Simulation summary

Sn4SSe6Te (P3m1, #156)
functional: rVV10
conventional cell volume: 328.1 Å³
number of formula units Z: 1